Calculated properties

| Compound | Symmetry | Functional | Result |
|---|---|---|---|
| AlBa2In3Se4Te4 | Pm | PBEsol | unit-cell volume 465.6 Å³; number of atoms in the cell 14; volume per atom 33.26 Å³ |
| CrN5Ti4 | Immm | PBEsol | unit-cell volume (Z = 2) 182.6 Å³ |
| CuEuSScSe2 | Cmcm | r2SCAN | unit-cell volume 505.0 Å³; number of atoms in the cell 24 |
| Ni3Ti5 | P4/mmm | SevenNet-0 (machine-learned potential) | unit-cell volume (8 atoms) 113.1 Å³ |
| Br3CdRb | Pm-3m | rev-vdW-DF2 | unit-cell volume 168.4 Å³; number of formula units Z 1; volume per atom 33.68 Å³ |
| CoFe2NiP8 | P1 | r2SCAN | unit-cell volume (Z = 1) 156.5 Å³; volume per atom 13.04 Å³ |
| CuIn2LiSe2Te2 | Fmm2 | LDA | unit-cell volume (32 atoms) 870.3 Å³ |
| CrNi2Ga | P4/mmm | PBEsol | unit-cell volume (4 atoms) 47.17 Å³ |